At the r2SCAN + SOC level, Sr2PtTiO6 (I4/m, #87) (remark: The undoped crystal's own electrons and holes change the coefficient by 10 μV/K or more up to 10¹⁸ per cm³ at 900 K, and the second set's often at heavier doping and lower temperature too. Those values hang on the gap, and on giving electrons and holes the same relaxation time. r2SCAN usually makes a gap too narrow. HSE06 gives these bands a gap of 2.48 eV) shows a carrier concentration n = p in the undoped material at 600 K of 1.6e+15 cm^-3 and a carrier concentration n = p in the undoped material at 900 K of 1.9e+17 cm^-3.